First-principles data

* Pd13Te2 (P-1): DFT (r2SCAN) formation energy from the elements -0.15 eV per atom
* perovskite MnSnO$_3$ (Pnma, orthorhombic): r²SCAN+U formation energy from the elements -1.96 eV per atom
* CsTbZnSe$_3$ (Cmcm, orthorhombic): r²SCAN+rVV10 formation energy from the elements -1.67 eV per atom
* Zr$_2$W$_3$Si$_4$ (Pnma, orthorhombic): DFT (r2SCAN) formation energy from the elements -0.57 eV per atom
* MgAl$_2$I$_8$ (C2/m, monoclinic): r²SCAN+rVV10 formation energy from the elements -0.87 eV per atom
* Sr$_{10}$Mg$_5$W$_3$Mo$_2$O$_{30}$ (I4/m, tetragonal): DFT (r2SCAN) formation energy from the elements -2.97 eV per atom
* TiSi$_2$O$_6$ (Pbca, orthorhombic): DFT (r2SCAN) formation energy from the elements -3.10 eV per atom
* Re$_2$P (Pnma, orthorhombic): DFT (r2SCAN) formation energy from the elements -0.31 eV per atom
* InB$_4$NP$_4$ (R3m, rhombohedral): DFT-LDA (remark: doubtful: it includes the strain energy of another functional's geometry) formation energy from the elements -0.21 eV per atom
* La$_2$ZnIn$_2$ (C2/m, monoclinic): DFT (r2SCAN) formation energy from the elements -0.60 eV per atom
* MnRhNiIn (Pmmm): hybrid DFT (HSE06) (remark: doubtful: it includes the strain energy of another functional's geometry) formation energy from the elements -0.45 eV per atom
* Zr$_3$NiRhPdAl$_3$ (P$\bar{6}$, hexagonal): DFT (r2SCAN) formation energy from the elements -0.81 eV per atom
* Ho$_3$Cu$_4$Si$_4$ (Immm, orthorhombic): DFT (r2SCAN) formation energy from the elements -0.69 eV per atom
* Ag$_3$PSe$_4$ (C2, monoclinic): r²SCAN+rVV10 formation energy from the elements -0.13 eV per atom
* Cs$_4$OI$_2$ (I4/mmm, tetragonal): r²SCAN+rVV10 formation energy from the elements -1.55 eV per atom
* BaLa$_2$In$_2$Se$_7$ (Pbam, orthorhombic): rev-vdW-DF2 formation energy from the elements -1.48 eV per atom